- Ba2Pt [P-3m1]: r2SCAN+rVV10 reflectivity for light of wavelength 450 nm 22 %, reflectivity for light of wavelength 550 nm 35 %, reflectivity for light of wavelength 633 nm 45 %, reflectivity for light of wavelength 650 nm 46 %
- AgBi2InS5 [Cmc21], Sn on In's site, in the growth that favours it most: r2SCAN with HSE06 band edges formation energy ΔE_f with the Fermi level at the center of the bandgap 0.21 eV
- monoclinic Mg3Al14O24 [Cm, #8], point defect V_Mg, 2a (0.51, 0, 0.76): hybrid DFT (HSE06) (remark: further charges may be stable) (+2/+1) charge transition level below the CBM 5.94 eV, (+1/-1) charge transition level above the VBM 1.01 eV, (+1/-1) charge transition level below the CBM 5.43 eV, (-1/-2) charge transition level above the VBM 1.12 eV, (-1/-2) charge transition level below the CBM 5.31 eV
- orthorhombic NiSb2(101)/cubic Na3OCl(100) interface: r2SCAN+rVV10 with HSE06 band edges (remark: this method failed a lab check: a barrier's change between two metals on one substrate) electron Schottky barrier 0.257 eV, hole Schottky barrier 3.40 eV
- tetragonal Cs2TeBr2F4 [I4/mmm, #139]: r2SCAN+rVV10 hole eff. mass (ab plane) 12 m_0, effective mass of holes in the c direction 0.41 m_0
- rhombohedral YNiNS [R-3m, #166]: optB86b-vdW DOS within ~0.2 eV of E_F 0.562 states/eV per atom
- monoclinic Sr2CaAl2P4 [C2/m, #12]: DFT (r2SCAN) maximum phonon frequency 478 1/cm, maximum ω_LO(Γ) 477 1/cm, phonon band centre 217 1/cm, Debye temperature from the mean lattice vibrational frequency 416 K, largest phonon band gap 25 1/cm, ZPE 40.3 meV atom⁻¹
- triclinic C32H32N2O2 [P-1, #2]: r2SCAN+rVV10 effective electron mass in the b direction 0.40 m_0, electron effective mass at 8° from the c axis 22 m_0
- orthorhombic HfPdIn [Cmcm, #63]: MACE-MPA-0 (machine-learned potential) mean atomic volume 19.2 Å^3/atom
- cubic Si3Sn [Fm-3m, #225]: DFT (PBEsol) (remark: doubtful: the cell is unstable against strain in DFT) elastic tensor component C11 61.39 GPa, elastic tensor component C12 93.31 GPa, elastic tensor component C44 -18.04 GPa
- tetragonal La4Ag3Au [P4/mmm, #123], under 4 GPa pressure: DFT (PBEsol) mean atomic volume 24.7 Å^3/atom
- trigonal In3Se4S [P3m1, #156]: r2SCAN+rVV10 (remark: the magnetic order is undecided) magnetic moment per atom 0.12 Bohr magnetons per atom
- Cd2Co3O8 [C2/m]: r2SCAN with the gap of HSE06, with independent particles extinction coefficient k of the film at 193 nm 1.64, film refractive index at 193 nm 1.91
- cubic Si(CN2)2 (silicon dicarbodiimide) [Pn-3m, #224]: DFT (r2SCAN) mean atomic volume 20.9 Å^3/atom
- tetragonal Al5P2As3 [I-4m2, #119], under 6 GPa pressure: DFT (PBEsol) frequency of the lowest Γ-point optical mode (negative values denote imaginary frequencies) 69.58 1/cm, orientationally averaged electronic relative permittivity ε_r,∞ 8.814, orientationally averaged refractive index in the long-wavelength limit 2.969
- Fmmm Rb2P3(001) on F-43m AgI(100): r2SCAN+rVV10 W_sep 0.67 J m⁻², closest atomic contact across the interface 2.41 angstrom, interface dipole barrier -3.02 eV